| formula | symmetry | case | functional | remark | result |
|---|---|---|---|---|---|
| CaBiO2Cl | P2_1/m | (001) facet | r²SCAN+rVV10 | - | surface ionization potential (IP) 6.7 eV |
| GaSe | - | atomically thin sheet | PBE+D3(BJ) | - | ionization potential (IP) 5.6 eV |
| Sb2S3 | C2/m | atomically thin sheet, 1 layer thick | PBE+D3(BJ) | - | surface ionization potential (IP) 6.1 eV |
| TlSe-type TlInS2 | I4/mcm | (100) surface, 7.7 Å film | HSE06@PBE | - | surface ionization potential (IP) 6.6 eV |
| In4NP2As | R3m | (11-20) facet, d_slab = 8.1 Å | RPBE | - | surface ionization potential (IP) 5.0 eV |
| Al2NP | R3m | (11-20) surface, 6.9 Å film | GGA-PBE | - | surface ionization potential (IP) 5.3 eV |
| Sn4S5Se3 | P3m1 | sheet, 2 layers | DFT-LDA | doubtful | surface ionization potential (IP) 6.2 eV |
| ordered Ge0.5Si0.5O2 | P2_1 | (001) facet, d_slab = 14.1 Å | GGA-PBEsol | - | surface ionization potential (IP) 8.1 eV |